Calculated properties

La4Ni3PdO10 in No. 2 by HSE06 (remark: another spin order may be lower) => net magnetic moment 4.00 μB per formula unit
Sc3AsS2 in C2/m by r2SCAN => net moment per formula unit 0.00 μB
Lu2MnO4 in No. 14 by r²SCAN+U => total magnetic moment 0.00 μB/formula unit
bismuth titanate in No. 139 by r2SCAN => magnetic moment 0.00 μB/formula unit
LaNiSb in No. 194 by r²SCAN+rVV10 => net magnetic moment per formula unit 0.00 μB
K2AlAsS in No. 55 by HSE06+D3 => total spin moment 0.00 μB/formula unit
Te2S in Fdd2 by r²SCAN+rVV10 => net moment per formula unit 0.00 μB
Mn3Ga2Al in Cmmm by r2SCAN (remark: other calculations of this phase find no net moment) => net magnetic moment per formula unit 8.38 μB